Simulation summary

HSE06 gives Al2As4Ga5In3P6 [No. 5] a mixing enthalpy with respect to I-4m2 In4AlP3As2 and I-4m2 Ga4AlP3As2 of 14.60 meV/atom.